crystal & space group & case & theory & remark & result \\
\hline
Co₂Ga₂Zn & P4/mbm & - & r2SCAN with spin–orbit coupling & - & magnetic polarization J (spin only) 0.32 T \\
BFN₂Sr₂ & Pnma & - & r2SCAN & - & percent expansion of the a axis for 1% volume expansion 0.25; percent change in lattice parameter b per 1% change in volume 0.38; percentage change in lattice constant c for a volume change of 1% 0.37 \\
HgI₆Mg₂ & P1̄ & - & HSE06 & - & cell volume per atom 50.9 A^3/atom \\
Si4CGe3 & Amm2 & - & MS1 & doubtful: it includes the strain energy of another functional's geometry & E_form 0.26 eV atom⁻¹ \\
CoNa₃O₃(112̄) surface & P1̄ & top layer Na, then O & r2SCAN+U & - & outward displacement of the outermost Na atoms relative to the slab centre -0.28 Å \\
At₂SiSm₂ & R3̄m & - & HSE06 & 4f levels left out & theoretical energy band gap 0.33 eV \\
Fr₄Sb₂Zn & R3̄m & - & rVV10 & - & lowest zone-centre optic mode frequency (negative when imaginary) 18.77 cm^-1 \\
Ag₃TaTe₄ & P4̄3m & hole transport & HSE06 with spin–orbit coupling & - & Seebeck coefficient at 900 K and a carrier concentration of 1e+18 cm⁻³ 642 μV/K; Seebeck coefficient at 900 K and a carrier concentration of 1e+19 cm⁻³ 444 μV/K; Seebeck coefficient at 900 K and a carrier concentration of 1e+20 cm⁻³ 255 μV/K; Seebeck coefficient at 900 K and a carrier concentration of 1e+21 cm⁻³ 100 μV/K \\
AlCuSe₄Sn & I4̄ & biaxial ε∥ = -2%, (001) plane & HSE06 & - & theoretical lowest direct bandgap 1.721 eV; strain energy per atom 3.173 meV atom⁻¹; average in-plane normal stress (+ tensile, − compressive) -1.024 GPa \\
Ga₈In₃Sn₃ & Immm & - & r2SCAN & - & reflectance at 450 nm 83 %; reflectance at 550 nm 83 %; reflectance at 633 nm 83 %; reflectance at 650 nm 83 % \\
bilayer GaSnTe & - & - & r2SCAN+rVV10 & - & interfacial normal stiffness 34.7 GPa/nm; shear stiffness 10.6 GPa/nm; gap between the layers' outermost nuclei 3.43 Å \\
GaMg₂Rh₄Ti & P4/mmm & - & r2SCAN & - & nearest-neighbour bond length d(Mg–Rh) 2.64 Å; nearest-neighbour bond length d(Rh–Ga) 2.64 Å; nearest-neighbour bond length d(Ti–Rh) 2.64 Å \\
AgAl₆Ba₂Pd & R3̄m & - & r2SCAN & - & occupation n_3p per Al atom 2.4; Al 3p-band center vs. EF (occupied states) -3.01 eV \\
IO₆PbRb & P6₃22 & - & r2SCAN & signs depend on the cell's orientation & clamped-ion electro-optic coefficient r41 0.00 pm/V \\
Sc3Cu2Zn4 & C2/m & - & r2SCAN & - & cell volume per atom 16.4 A^3/atom \\
CuPt-ordered InAs₀.₅P₀.₅ & - & oxygen replacing arsenic & HSE06 & - & (+1/0) level relative to the valence band maximum 0.83 eV; (+1/0) level's depth below the conduction band minimum 0.00 eV \\